First-principles data

| Compound | Space group | Functional | Conventional cell volume [Å³] | Number of atoms in the cell |
|---|---|---|---|---|
| N6 P1 V1 Zn4 | Cm | MACE-MPA-0 (machine-learned potential) | 274.0 | 24 |